{"formula": "melt-quenched amorphous O-In (40 at.% In, balance O)", "case": "Gd at the In position (Gd_In), site-averaged", "xc": "r²SCAN", "remark": "the same calculation in HSE06 failed its lab check; a learned potential made the glass", "transition level above valence band (+1/0) [eV]": 0.02}
{"formula": "Mg2PN3", "sg": "Cmc21", "case": "(110) surface, ending in N over MgPN, from the bulk band edges", "xc": "r²SCAN", "surface electron affinity [eV]": 1.19}